Calculated properties

PBE0 gives RbBiF6 [R-3] a conventional cell volume (hexagonal axes, Z = 3) of 441.6 Å³ and a volume per atom of 18.40 Å³.